{"compound": "CuSn2As3", "space_group": "Cc", "method": "r2SCAN+rVV10", "cell volume V [Å³]": 605.5, "number of formula units Z": 4, "volume per atom [Å³]": 25.23}
{"compound": "TlYTe2", "space_group": "R3m, #160", "method": "DFT (LDA)", "cell volume (hexagonal axes, 12 atoms) [Å³]": 388.4, "volume per atom [Å³]": 32.37}
{"compound": "Rb2TlScF6", "space_group": "R-3, #148", "method": "DFT-r2SCAN", "cell volume (hexagonal axes, Z = 3) [Å³]": 579.0}
{"compound": "BeGeAs2", "space_group": "I-42d", "method": "DFT-PBEsol", "conventional cell volume (16 atoms) [Å³]": 313.1, "volume per atom [Å³]": 19.57}
{"compound": "CaCu2Se2", "space_group": "P-3m1, #164", "method": "DFT-r2SCAN", "cell volume V [Å³]": 97.87, "number of atoms in the cell": 5}
{"compound": "Th2O2NF", "space_group": "P-4m2, #115", "method": "DFT-HSE06", "unit cell volume (Z = 1) [Å³]": 89.88}
{"compound": "Pb3HgSe4", "space_group": "P4/mmm", "method": "DFT-r2SCAN", "volume of the unit cell [Å³]": 225.3, "number of formula units Z": 1}
{"compound": "In2GaAl2N5", "space_group": "R3m", "method": "DFT-PBEsol", "cell volume (hexagonal axes) [Å³]": 377.5, "number of formula units Z": 3, "volume per atom [Å³]": 12.58}
{"compound": "tantalum disulphide", "space_group": "Pnnm, #58", "method": "revPBE", "volume of the unit cell (Z = 2) [Å³]": 122.0}
{"compound": "RbLi4Br5", "space_group": "Cc", "method": "r2SCAN+rVV10", "conventional cell volume [Å³]": 1114, "number of formula units Z": 4}
{"compound": "NaP3O4Br2", "space_group": "Amm2, #38", "method": "DFT-HSE06", "unit cell volume (20 atoms) [Å³]": 297.8, "volume per atom [Å³]": 14.89}
{"compound": "Ba2SrTi3O9", "space_group": "Pmm2, #25", "method": "DFT-PBE", "cell volume V [Å³]": 196.5, "number of formula units Z": 1}
{"compound": "Sr2MnReO6", "space_group": "Fm-3m, #225", "method": "PBE+U", "volume of the conventional unit cell [Å³]": 532.8, "number of formula units Z": 4, "volume per atom [Å³]": 13.32}
{"compound": "Sc5As4Se", "space_group": "I4/m, #87", "method": "DFT-r2SCAN", "unit cell volume (20 atoms) [Å³]": 409.8}
{"compound": "Sc2Pt2Ge3", "space_group": "Cmcm, #63", "method": "PET-OMat-S (machine-learned potential)", "unit cell volume [Å³]": 505.6, "number of formula units Z": 4}
{"compound": "CsLaS2O8", "space_group": "P-3m1, #164", "method": "DFT-r2SCAN", "volume of the unit cell [Å³]": 239.6, "number of atoms in the cell": 12}
{"compound": "orthorhombic indium(II) sulfide", "space_group": "Pnnm, #58", "method": "vdW-DF3-opt2", "cell volume (Z = 4) [Å³]": 188.4, "volume per atom [Å³]": 23.55}
{"compound": "ordered Hf0.5Zr0.5S2", "space_group": "C2/m, #12", "method": "PBE+D3(BJ)", "cell volume [Å³]": 259.9, "number of atoms in the cell": 12}
{"compound": "Bi2SiS5", "space_group": "Pna21, #33", "method": "r2SCAN+rVV10", "cell volume (32 atoms) [Å³]": 836.2}
{"compound": "Sn2Si2CGe3", "space_group": "Amm2, #38", "method": "DFT-HSE06", "cell volume V [Å³]": 348.2, "number of formula units Z": 2}
{"compound": "L12 TiRh3", "method": "DFT-PBEsol", "volume of the conventional unit cell [Å³]": 54.93, "number of atoms in the cell": 4, "volume per atom [Å³]": 13.73}
{"compound": "MgCdZn4Te6", "space_group": "Cm", "method": "DFT-PBEsol", "unit cell volume (Z = 2) [Å³]": 716.1}
{"compound": "KBiS2", "space_group": "R-3m", "method": "DFT-r2SCAN", "volume of the conventional unit cell (hexagonal axes, Z = 3) [Å³]": 326.9}
{"compound": "Rb2MoO4", "space_group": "P21/c", "method": "DFT-r2SCAN", "cell volume V [Å³]": 573.4, "number of formula units Z": 4}
{"compound": "Li2TlYO4", "space_group": "I-4m2, #119", "method": "DFT-r2SCAN", "volume of the conventional unit cell [Å³]": 192.0, "number of atoms in the cell": 16, "volume per atom [Å³]": 12.00}
{"compound": "Ba2ZnBiP", "space_group": "P21/m, #11", "method": "r2SCAN+rVV10", "cell volume V [Å³]": 345.5, "number of atoms in the cell": 10}
{"compound": "Cu3Ir4Ga2", "space_group": "P-3m1, #164", "method": "r2SCAN+SOC", "volume of the conventional unit cell [Å³]": 119.0, "number of atoms in the cell": 9}
{"compound": "Ti3Pb", "space_group": "Cmcm, #63", "method": "r2SCAN+rVV10", "unit cell volume (Z = 4) [Å³]": 291.0}
{"compound": "SnCl2·H2O", "space_group": "Pnma, #62", "method": "DFT-r2SCAN", "unit cell volume (Z = 4) [Å³]": 442.6}
{"compound": "CaOs2", "space_group": "P63/mmc", "method": "DFT-r2SCAN", "unit-cell volume [Å³]": 211.8, "number of atoms in the cell": 12}
{"compound": "vacancy-ordered double perovskite Rb2SnBr6", "space_group": "Fm-3m", "method": "DFT-PBEsol", "conventional cell volume (Z = 4) [Å³]": 1200}
{"compound": "Ra2Zr6N9", "space_group": "P21/c", "method": "DFT-r2SCAN", "unit cell volume (Z = 2) [Å³]": 527.3}